1. Ta5FeRu4 (P4/mmm): r2SCAN meta-GGA σ<sub>abs</sub>/V for a small spherical nanoparticle in water at λ = 400–700 nm 8.9 μm²/μm³, σ<sub>abs</sub>/V for a small spherical nanoparticle in water at λ = 700–1350 nm 4.7 μm²/μm³
2. Fr<sub>3</sub>Ge<sub>2</sub>Cl<sub>7</sub> (I4/mmm, No. 139): r2SCAN+rVV10 shifted to the HSE06 gap ordinary refractive index at 589 nm 2.42, refractive index at 589 nm for light polarized along c 2.11
3. HgSe<sub>1−x</sub>Te<sub>x</sub> (x = 0.262) (P3<sub>2</sub>21, No. 154), statistically disordered mixed crystal: HSE06 hybrid DFT bandgap calculated with spin–orbit coupling (SOC) 1.20 eV, theoretical smallest direct band-gap energy E<sub>g</sub>,dir 1.35 eV, theoretical bandgap bowing coefficient b 0.36 eV
4. K<sub>2</sub>Mg<sub>2</sub>Si<sub>2</sub>O<sub>7</sub> (P-31m, No. 162): r2SCAN meta-GGA formation energy from the elements -2.8 eV/atom
5. NaTlCuCl<sub>6</sub> (C2, No. 5): r2SCAN+U+rVV10 atomic volume 24 Å3/atom
6. Pd(SO4)2 (C2/m), at 600 K: r2SCAN+rVV10 median v<sub>g</sub> of heat-carrying phonons 2.7 km/s, median relaxation time τ of the heat carriers 1.9 ps
7. Ti3Co2Zn3 (P-62m): r2SCAN meta-GGA volume dependence of the magnetic moment, ∂ln m/∂ln V 5.03, bulk modulus (K) 134 GPa
8. Ti<sub>3</sub>MoCo<sub>2</sub>Si<sub>3</sub> (Amm2, No. 38): MACE-MPA-0 (machine-learned potential) formation energy from the elements -0.7 eV/atom